Computed values

tetragonal Ti4NbCo5 in P4/mmm, tetragonal | PBEsol+DMFT | largest lasting moment of a d shell in the paramagnet 0.437 μB | largest instantaneous moment of a d shell 1.754 μB | mass enhancement of the quasiparticles 1.511
Fe2SeS in P4mm | r2SCAN+rVV10 and HSE06 (remark: signs depend on the cell's orientation) | piezoelectric stress coefficient (e15) -0.03 C/m² | piezoelectric stress coefficient (e31) -0.10 C/m² | piezoelectric stress coefficient (e33) -0.01 C/m²
hexagonal Ti2NbCu3 in P-6m2, hexagonal | r2SCAN | resistivity times mean free path, ρλ (along c) 8.512 10⁻¹⁶ Ω m²
tetragonal CaAgSb2 in P4/nmm, tetragonal | r2SCAN+rVV10 | colour CIELAB (L*) 76 | colour CIELAB (a*) 13 | colour CIELAB (b*) 32 | colour CIELAB (C*) 35
hexagonal Ba3MgRh2O9 in P6_3/mmc, hexagonal, at T = 600 K | r2SCAN | lattice thermal conductivity 1.9 W/(m K) | isotopically pure lattice thermal conductivity 1.9 W/(m K) | lattice thermal conductivity in 100 nm grains 1.7 W/(m K) | lattice thermal diffusivity 0.67 mm²/s | isochoric heat capacity 2.89 MJ/(m³ K) | heat capacity weighted anharmonic linewidth percent of frequency 3.9
monoclinic ScSe2 in C2/m, monoclinic, hole-type charge carriers | HSE06+SOC | highest power factor over relaxation time (300 K) 4.8 ×10¹⁰ W/(m K² s) | highest power factor over relaxation time (600 K) 17 ×10¹⁰ W/(m K² s) | highest power factor over relaxation time (900 K) 35 ×10¹⁰ W/(m K² s)
tetragonal Y2Sc2ZrP3 in I-4m2, tetragonal | r2SCAN+rVV10 | energy of formation -1.25 eV/atom
antifluorite Mg2Ge, (110) face, 11.2 Å thick film | LDA | surface energy 0.92 J/m2
monoclinic Zr2Ti4Cu3N3 in C2/c, monoclinic | r2SCAN | electrons per atom (filled shells, N 2p) 4.1 | band centre from the Fermi level (filled shells, N 2p) -5.42 eV
orthorhombic Sn4N4At3Br in Fmm2, orthorhombic | vdW-DF2 | volume 27.7 Å³/atom
TiPtAl5 in P4/mmm | r2SCAN | volume 16.3 Å³/atom
orthorhombic Fe2Pt5Al in Pbam, orthorhombic | r2SCAN | sizes of spin moments (with spin-orbit coupling, Fe) 3.45 μB